Task: estimate the GLLB-SC result for ordered ZnSe0.375Te0.625 in #156.
Answer: calculated lowest direct band-gap energy E_dir 1.098 eV

Q: What does DFT-PBEsol give for HfTi2GeO8 in #44?
A: The calculated lowest direct band-gap energy E_dir is 1.532 eV.